DFT results

Calculations on the Rh-Co compound RhCo5 (P-62m, hexagonal) with HSE06 (remark: doubtful: it includes the strain energy of another functional's geometry) yield a formation energy per atom of 0.0 eV/atom.